tetragonal Ni1 Ru1 [No. 123]
functional: r²SCAN
volume of the unit cell (Z = 1): 24.15 Å³

trigonal Fe1 Ni1 Te2 [No. 164]
functional: GGA-PBEsol
unit cell volume: 68.54 Å³
number of atoms in the cell: 4

orthorhombic S3 Sc4 Se1 [No. 65]
functional: DFT-LDA
cell volume V (16 atoms): 275.2 Å³

orthorhombic Si2 Ti1 V1 [No. 47]
functional: r²SCAN
volume of the conventional unit cell (Z = 1): 54.24 Å³

tetragonal Al5 P1 Sb4 [No. 82]
functional: GGA-PBEsol
unit cell volume: 545.1 Å³
number of formula units Z: 2
volume per atom: 27.25 Å³

HBr [I4mm]
functional: MACE-MPA-0+D3(BJ) (machine-learned potential)
unit-cell volume: 101.5 Å³
number of formula units Z: 2

hexagonal Ag1 As1 Y1 [No. 187]
functional: r²SCAN
unit-cell volume (Z = 1): 64.46 Å³

tetragonal Ba4 O5 Pb1 [No. 79]
functional: HSE
cell volume: 411.1 Å³
number of formula units Z: 2
volume per atom: 20.56 Å³

hexagonal Hf1 N3 Zr2 [No. 194]
functional: PET-OMat-S (machine-learned potential)
cell volume (12 atoms): 144.1 Å³
volume per atom: 12.01 Å³

orthorhombic Si4 Ti1 W1 [No. 22]
functional: GGA-PBEsol
volume of the unit cell (24 atoms): 325.8 Å³
volume per atom: 13.58 Å³

Cs2BiSb [P21/c]
functional: r2SCAN+rVV10
unit cell volume: 762.1 Å³
number of formula units Z: 4
volume per atom: 47.63 Å³

Ti4AgAl3 [Pmmm]
functional: r²SCAN
unit cell volume (8 atoms): 129.9 Å³

CdSnO2(OH)2 [Cm]
functional: r²SCAN
conventional cell volume: 178.6 Å³
number of formula units Z: 2

rhombohedral Ga1 Li2 Mn3 O8 [No. 166]
functional: PET-OMat-S (machine-learned potential)
unit cell volume (hexagonal axes, Z = 3): 432.7 Å³
volume per atom: 10.30 Å³

monoclinic Ge1 Nb1 Pt1 [No. 11]
functional: BEEF-vdW
volume of the conventional unit cell: 99.73 Å³
number of atoms in the cell: 6

monoclinic K1 O3 Ti1 [No. 12]
functional: r2SCAN-L
cell volume V: 248.1 Å³
number of atoms in the cell: 20